When cubic TiOS in P213 (temperature: 300) is calculated with Boltzmann equation in PET-MAD, on a structure that the potential relaxed and DFT didn't, the share of the lattice thermal conductivity that is tunnelling between modes at 300 K by the Boltzmann equation in a learned potential is 4.74 %, the share of the heat-carrying phonons' scattering that is by four-phonon collisions at 300 K by the Boltzmann equation in a learned potential is 2.9 %, the free path beyond which half of the heat is carried at 300 K by the Boltzmann equation in a learned potential is 16.8 nm, the lattice thermal conductivity along a at 300 K by the Boltzmann equation in a learned potential is 6.59 W/(m K), the lattice thermal conductivity along b at 300 K by the Boltzmann equation in a learned potential is 6.59 W/(m K) and the lattice thermal conductivity along c at 300 K by the Boltzmann equation in a learned potential is 6.59 W/(m K).